{"compound": "triclinic TlNiF6", "space_group": "P-1", "method": "r²SCAN+U", "volume [A^3/atom]": 12.8}
{"compound": "tetragonal GdNpRu2", "space_group": "P4/mmm", "method": "DFT (r2SCAN)", "volume [A^3/atom]": 19.7}
{"compound": "rhombohedral Lu6MoO12", "system": "-2% [0001] uniaxial strain", "method": "DFT (PBEsol)", "volume [A^3/atom]": 12.5}
{"compound": "orthorhombic Cs2ZnSiS4", "space_group": "Fddd", "method": "r²SCAN+rVV10", "volume [A^3/atom]": 29.4}
{"compound": "trigonal NaAgCdSeS", "space_group": "P3m1", "system": "superlattice with a 1 + 1 repeat", "method": "PET-OMAD-S (machine-learned potential)", "volume [A^3/atom]": 22.3}
{"compound": "monoclinic PNO2F6", "space_group": "C2/m", "method": "DFT-LDA", "volume [A^3/atom]": 9.8}
{"compound": "monoclinic La2Ga2Ge", "space_group": "C2/m", "method": "DFT (r2SCAN)", "volume [A^3/atom]": 25.4}
{"compound": "tetragonal Ba2GaO3Br", "space_group": "P4/nmm", "method": "DFT (PBEsol)", "volume [A^3/atom]": 18.4}
{"compound": "rhombohedral SrPd2Ag", "space_group": "R-3m", "method": "DFT (r2SCAN)", "volume [A^3/atom]": 20.2}
{"compound": "monoclinic Li3AuBi", "space_group": "P2_1/m", "method": "DFT (r2SCAN)", "volume [A^3/atom]": 18.4}
{"compound": "tetragonal TiRu2O7", "space_group": "P4_2/mnm", "method": "r²SCAN+rVV10", "volume [A^3/atom]": 10.9}
{"compound": "trigonal WRe8C", "space_group": "P3m1", "method": "DFT (r2SCAN)", "volume [A^3/atom]": 13.9}
{"compound": "tetragonal Sr2MgAu2", "space_group": "P4/mbm", "method": "DFT (r2SCAN)", "volume [A^3/atom]": 28.1}
{"compound": "trigonal Na2PbSe2", "space_group": "P-3m1", "method": "PET-OMAD-S (machine-learned potential)", "volume [A^3/atom]": 26.9}
{"compound": "ThMnPo3", "space_group": "Cmcm", "method": "r²SCAN+rVV10", "volume [A^3/atom]": 32.0}
{"compound": "cubic Sn3Ga", "space_group": "Pm-3m", "method": "hybrid DFT (HSE06)", "volume [A^3/atom]": 25.5}